Crystal, Symmetry, System, Method, Real part of the refractive index at 589 nm including spin-orbit effects (provided the direct gap exceeds the photon energy), "Refractive-index anisotropy Δn at 589 nm (when below the direct energy gap, including spin-orbit effects)"
orthorhombic perovskite BiInO3, "Pna21, No. 33", "gap: HSE06, wavelength: 589, thickness: 500", "r2SCAN with spin-orbit coupling, by independent particles and with the shift to HSE06's gap, at 589 nm", 2.42, 0.096